Computed values

## PtAl (P3m1, No. 156)
r2SCAN results
cell volume V: 90.90 Å³
number of formula units Z: 3

## BiTaO$_{4}$ (C2/c, No. 15)
r2SCAN results
volume of the conventional unit cell: 316.3 Å³
number of atoms in the cell: 24

## Y2GeSiO7 (Cm)
PBEsol results
unit cell volume: 296.3 Å³
number of atoms in the cell: 22

## K$_{3}$BC$_{2}$N$_{2}$ (I4/mmm, No. 139)
r2SCAN+rVV10 results
cell volume (Z = 2): 286.4 Å³

## Sc$_{4}$Hf$_{3}$Os$_{5}$ (P4/mmm, No. 123)
r2SCAN results
unit-cell volume (Z = 1): 217.0 Å³
volume per atom: 18.08 Å³

## In$_{3}$GaPAs$_{3}$ (P3m1, No. 156)
r2SCAN+SOC results
unit cell volume: 210.8 Å³
number of atoms in the cell: 8
volume per atom: 26.35 Å³

## SiO2 (Pccn)
non-SCC DFTB (tight binding) results
cell volume V: 313.2 Å³
number of atoms in the cell: 24

## BeHgZnTe3 (Imm2)
r2SCAN results
unit cell volume: 343.4 Å³
number of atoms in the cell: 12
volume per atom: 28.62 Å³